First-principles data

crystal, symmetry, functional, remark, result
marcasite-type copper diselenide (101)/tetragonal barium titanate (100) stack, -, r²SCAN+rVV10 with HSE06 band edges, this method failed a lab check: a barrier's change between two metals on one substrate, Schottky barrier to the conduction band 1.35 eV; Schottky barrier to the valence band 1.93 eV
AlNa3O8P2, "C2/m, monoclinic", r2SCAN, -, E_form -2.62 eV atom⁻¹